Calculated properties

Ga₃Sc₅ (P6₃/mcm) by DFT-r2SCAN -> unit cell volume 336.0 Å³, number of formula units Z 2, volume per atom 21.00 Å³
NbPt₇ (Fm3̄m) by MACE-MPA-0 (machine-learned potential) -> unit cell volume (Z = 4) 509.5 Å³